DFT results

ZnInF<sub>3</sub> (#221); r2SCAN meta-GGA; conventional cell volume (Z = 1): 69.84 Å³
Ta<sub>2</sub>BP (#194); OFR2; conventional cell volume: 111.1 Å³; number of atoms in the cell: 8
Sc<sub>2</sub>O<sub>3</sub> (#167); r2SCAN meta-GGA; conventional cell volume (hexagonal axes): 349.8 Å³; number of atoms in the cell: 30
B3N2P (P-6m2); DFT-LDA; conventional cell volume: 132.1 Å³; number of formula units Z: 2
GaCu<sub>3</sub> (#194); r2SCAN meta-GGA; conventional cell volume: 96.88 Å³; number of formula units Z: 2; volume per atom: 12.11 Å³
PbHg<sub>2</sub>SiAs<sub>4</sub> (#121); r2SCAN meta-GGA; conventional cell volume: 434.2 Å³; number of formula units Z: 2
Ni<sub>3</sub>B (#167); GGA-PBE; conventional cell volume (hexagonal axes): 243.4 Å³; number of formula units Z: 6
hexagonal Co<sub>2</sub>Ge; r2SCAN meta-GGA; conventional cell volume (6 atoms): 69.06 Å³
CSi3 (P2/m); r2SCAN meta-GGA; conventional cell volume: 109.0 Å³; number of formula units Z: 2
Ru<sub>2</sub>Hf<sub>4</sub>BN (#164); GGA-PBE; conventional cell volume: 123.1 Å³; number of formula units Z: 1; volume per atom: 15.39 Å³
CsCl-type AuCs; PET-OMAD-S (machine-learned potential); conventional cell volume: 71.94 Å³; number of formula units Z: 1
CdCs<sub>2</sub>SiO<sub>4</sub> (#20); r²SCAN+rVV10; conventional cell volume: 2269 Å³; number of atoms in the cell: 128; volume per atom: 17.73 Å³
Cu<sub>4</sub>RuTa (#216); r2SCAN meta-GGA; conventional cell volume (Z = 4): 301.0 Å³
Al<sub>2</sub>NP (#31); r²SCAN+D4; conventional cell volume (8 atoms): 116.1 Å³
TaB<sub>4</sub> (#194); HISS+SOC; conventional cell volume (Z = 2): 85.76 Å³
In2Al2GeTe4 (C2); r²SCAN+rVV10; conventional cell volume (18 atoms): 570.4 Å³
GaMnB (#63); r2SCAN meta-GGA; conventional cell volume (Z = 4): 131.3 Å³; volume per atom: 10.94 Å³
CsLiMnTe2 (I-4m2); HSE06 hybrid DFT (remark: not the ground state); conventional cell volume: 334.9 Å³; number of formula units Z: 2
Hf<sub>4</sub>S (#194); r²SCAN+rVV10; conventional cell volume: 204.5 Å³; number of atoms in the cell: 10
Bi<sub>2</sub>InTe<sub>4</sub> (#166); rVV10; conventional cell volume (hexagonal axes, 21 atoms): 730.9 Å³
HfBC (#194); r2SCAN meta-GGA; conventional cell volume: 56.43 Å³; number of formula units Z: 2
Mn2PBr (R3m); GGA-PBE (remark: not the ground state); conventional cell volume (hexagonal axes, 12 atoms): 303.9 Å³; volume per atom: 25.32 Å³
RbBiCuCl6 (C2); r²SCAN+rVV10; conventional cell volume: 550.1 Å³; number of formula units Z: 2
Co<sub>16</sub>Ta<sub>6</sub>Si<sub>7</sub> G phase; r2SCAN meta-GGA; conventional cell volume (Z = 4): 1376 Å³